Task: estimate the r2SCAN+rVV10 with HSE06 band edges result for cubic BaF2(110) grown on tetragonal PbBrF(001).
Answer: valence band offset ΔEv (positive if lower in PbBrF) -0.804 eV and conduction band offset ΔEc (positive if lower in PbBrF) 4.77 eV

Task: estimate the r2SCAN+rVV10 with dielectric-dependent hybrid r2SCAN band edges result for I-42d AgGaSe2(110) on I-42d AgAlSe2(110), fit 2 (remark: not checked against measurements).
Answer: valence band offset ΔEv (positive if lower in AgAlSe2) 0.43 eV and conduction band offset ΔEc (positive if lower in AgAlSe2) -0.75 eV

Q: What does r2SCAN+rVV10 with HSE06 band edges give for cubic KH(100) grown on cubic Si(110), fit 4?
A: The valence band offset ΔEv (positive if lower in Si) is -0.781 eV and the conduction band offset ΔEc (positive if lower in Si) is 2.61 eV.

Q: What does r2SCAN+rVV10 with HSE06 band edges give for tetragonal SnF4(001) grown on SiC(110) [F-43m]?
A: The valence band offset ΔEv (positive if lower in SiC) is -4.13 eV and the conduction band offset ΔEc (positive if lower in SiC) is -0.806 eV.

Q: What does r2SCAN+rVV10 with HSE06 band edges give for trigonal ZrSe2(0001) grown on trigonal Mg4Ta2O9(0001)?
A: The valence band offset ΔEv (positive if lower in Mg4Ta2O9) is 0.35 eV and the conduction band offset ΔEc (positive if lower in Mg4Ta2O9) is -4.69 eV.

Q: What does r2SCAN+rVV10 with HSE06 band edges give for tetragonal BaTiO3(110) grown on rhombohedral Ga7Te10(01-12)?
A: The valence band offset ΔEv (positive if lower in Ga7Te10) is -2.75 eV and the conduction band offset ΔEc (positive if lower in Ga7Te10) is -0.949 eV.

Q: What does r2SCAN+rVV10 with HSE06 band edges give for cubic SiC2N4(110) grown on cubic Ge(110)?
A: The valence band offset ΔEv (positive if lower in Ge) is -2.77 eV and the conduction band offset ΔEc (positive if lower in Ge) is 2.13 eV.

Q: What does r2SCAN+rVV10 with HSE06 band edges give for orthorhombic AgCu2PS4(010) grown on tetragonal Sr3Ti2O7(001)?
A: The valence band offset ΔEv (positive if lower in Sr3Ti2O7) is 0.21 eV and the conduction band offset ΔEc (positive if lower in Sr3Ti2O7) is -0.75 eV.

Q: What does r2SCAN+rVV10 with HSE06 band edges give for cubic KH(100) grown on orthorhombic Ta3N5(001)?
A: The valence band offset ΔEv (positive if lower in Ta3N5) is -1.22 eV and the conduction band offset ΔEc (positive if lower in Ta3N5) is 1.06 eV.

Task: estimate the r2SCAN+rVV10 with HSE06 band edges result for tetragonal Ba2SnO4(001) grown on orthorhombic BaB2Se6(001).
Answer: valence band offset ΔEv (positive if lower in BaB2Se6) 0.76 eV and conduction band offset ΔEc (positive if lower in BaB2Se6) 2.59 eV

Q: What does r2SCAN+rVV10 with HSE06 band edges give for hexagonal ZnO(0001)B grown on hexagonal BaTiSi3O9(0001), fit 2?
A: The valence band offset ΔEv (positive if lower in BaTiSi3O9) is 0.879 eV and the conduction band offset ΔEc (positive if lower in BaTiSi3O9) is -1.67 eV.

Q: What does r2SCAN+rVV10 with HSE06 band edges give for tetragonal CaO2(001) grown on monoclinic BiVO4(010)?
A: The valence band offset ΔEv (positive if lower in BiVO4) is 1.05 eV and the conduction band offset ΔEc (positive if lower in BiVO4) is 3.02 eV.

Q: What does r2SCAN+rVV10 with HSE06 band edges give for hexagonal MoS2(0001) grown on tetragonal AlInAs2(112) [zincblende (110)]?
A: The valence band offset ΔEv (positive if lower in AlInAs2) is -0.288 eV and the conduction band offset ΔEc (positive if lower in AlInAs2) is -0.240 eV.

Q: What does r2SCAN+rVV10 with HSE06 band edges give for R-3m NaHoS2(10-14) on Fd-3m Co3O4(100) (remark: 4f levels left out)?
A: The valence band offset ΔEv (positive if lower in Co3O4) is 0.334 eV and the conduction band offset ΔEc (positive if lower in Co3O4) is 0.243 eV.

Task: estimate the r2SCAN+rVV10 with HSE06 band edges result for monoclinic Pb2O3(10-1) grown on monoclinic La2Si2O7(001).
Answer: valence band offset ΔEv (positive if lower in La2Si2O7) 1.10 eV and conduction band offset ΔEc (positive if lower in La2Si2O7) -3.86 eV

Task: estimate the r2SCAN+rVV10 with HSE06 band edges result for cubic NaI(100) grown on trigonal GeO2(10-11).
Answer: valence band offset ΔEv (positive if lower in GeO2) 2.49 eV and conduction band offset ΔEc (positive if lower in GeO2) 1.53 eV

Q: What does r2SCAN+rVV10 with HSE06 band edges give for cubic Na2S(111) grown on rhombohedral Bi2Se3(0001)?
A: The valence band offset ΔEv (positive if lower in Bi2Se3) is 0.113 eV and the conduction band offset ΔEc (positive if lower in Bi2Se3) is 3.48 eV.

Task: estimate the r2SCAN+rVV10 with HSE06 band edges result for cubic Rb2O(111) grown on orthorhombic BaTiO3(100).
Answer: valence band offset ΔEv (positive if lower in BaTiO3) 2.02 eV and conduction band offset ΔEc (positive if lower in BaTiO3) 1.25 eV

Q: What does r2SCAN+rVV10 with HSE06 band edges give for I-42d CuAlTe2(110) on F-43m InAs(110)?
A: The valence band offset ΔEv (positive if lower in InAs) is -0.07 eV.

Q: What does r2SCAN+rVV10 with HSE06 band edges give for cubic SrTiO3(100) grown on orthorhombic Sb2Se3(100)?
A: The valence band offset ΔEv (positive if lower in Sb2Se3) is -1.41 eV and the conduction band offset ΔEc (positive if lower in Sb2Se3) is 0.581 eV.

Task: estimate the r2SCAN+rVV10 with HSE06 band edges result for orthorhombic CuSbS2(001) grown on hexagonal YCuO2(11-20).
Answer: valence band offset ΔEv (positive if lower in YCuO2) 0.957 eV and conduction band offset ΔEc (positive if lower in YCuO2) -1.33 eV

Task: estimate the r2SCAN+rVV10 with HSE06 band edges result for cubic Ba2MgWO6(100) grown on cubic Si(100).
Answer: valence band offset ΔEv (positive if lower in Si) -3.04 eV and conduction band offset ΔEc (positive if lower in Si) 0.137 eV

Task: estimate the r2SCAN+rVV10 with HSE06 band edges result for tetragonal BaSrTi2O6(100) [perovskite (110)] grown on tetragonal CuGaSe2(110).
Answer: valence band offset ΔEv (positive if lower in CuGaSe2) -2.79 eV and conduction band offset ΔEc (positive if lower in CuGaSe2) -0.849 eV

Q: What does r2SCAN+rVV10 with HSE06 band edges give for hexagonal BeO(11-20) grown on hexagonal CaAgAs(10-10)?
A: The valence band offset ΔEv (positive if lower in CaAgAs) is -5.43 eV.